| Formula | Symmetry | Functional | Result |
|---|---|---|---|
| ZrRu4Zn2Ge | P4/mmm | r2SCAN meta-GGA | Bader partial charge averaged over Zr sites 1.61 e; Bader partial charge averaged over Ru sites -0.58 e; Bader partial charge averaged over Zn sites 0.26 e; Bader partial charge averaged over Ge sites 0.21 e |
| SrSn3O4 | No. 190 | r2SCAN meta-GGA | Bader partial charge averaged over Sr sites 1.64 e; Bader partial charge averaged over Sn sites 1.27 e; Bader partial charge averaged over O sites -1.36 e |